DFT results

| compound | symmetry | functional | n-type DOS effective mass md* at the HSE06 level [mₑ] |
|---|---|---|---|
| Mg2SnGeP4 | No. 82 | HSE06 with spin-orbit coupling where it matters, at 300 K | 0.62 |